Li4Ni5O10 in P-1, no. 2
functional: r²SCAN
incompressibility: 127 GPa

RuTeS in Pbca, no. 61
functional: r2SCAN+rVV10
incompressibility: 145 GPa

Sc5ZrAs6 in C2/m
functional: r²SCAN
incompressibility: 98 GPa

C8H18MnN16O6 in P-1, no. 2
functional: r2SCAN+rVV10
incompressibility: 26 GPa